First-principles data

compound; space group; functional; result
RbMn2CuP2; I4/mmm; r2SCAN; unit cell volume (12 atoms) 254.5 Å³
GeIn; #123; AM05; "unit cell volume 44.16 Å³; number of atoms in the cell 2; volume per atom 22.08 Å³"
As2Ca2MgMn2O2; #119; r2SCAN; "unit cell volume 300.4 Å³; number of atoms in the cell 18; volume per atom 16.69 Å³"
gamma AlTi; -; r2SCAN; "volume of the unit cell 32.18 Å³; number of atoms in the cell 2"